DFT results

HSE06 + spin-orbit coupling predicts that electrons in Cu2ZnIn2S5 (space group Cm) has a peak thermoelectric power factor per relaxation time at 300 K of 1.6 ×10¹⁰ W/(m K² s), a peak thermoelectric power factor per relaxation time at 600 K of 4.3 ×10¹⁰ W/(m K² s) and a peak thermoelectric power factor per relaxation time at 900 K of 7.7 ×10¹⁰ W/(m K² s).
r2SCAN + spin-orbit coupling predicts that holes in BaGa4O7 (space group C2/c) has a peak thermoelectric power factor per relaxation time at 300 K of 12 ×10¹⁰ W/(m K² s), a peak thermoelectric power factor per relaxation time at 600 K of 16 ×10¹⁰ W/(m K² s) and a peak thermoelectric power factor per relaxation time at 900 K of 18 ×10¹⁰ W/(m K² s).
r2SCAN + spin-orbit coupling gives electrons as charge carriers in kilchoanite (tricalcium disilicate) a peak thermoelectric power factor per relaxation time at 300 K of 2.9 ×10¹⁰ W/(m K² s), a peak thermoelectric power factor per relaxation time at 600 K of 7.9 ×10¹⁰ W/(m K² s) and a peak thermoelectric power factor per relaxation time at 900 K of 13 ×10¹⁰ W/(m K² s).
HSE06 + spin-orbit coupling predicts that electrons as charge carriers in barium disulfide (BaS2) (space group C2/c, #15) has a peak thermoelectric power factor per relaxation time at 300 K of 71 ×10¹⁰ W/(m K² s), a peak thermoelectric power factor per relaxation time at 600 K of 120 ×10¹⁰ W/(m K² s) and a peak thermoelectric power factor per relaxation time at 900 K of 150 ×10¹⁰ W/(m K² s).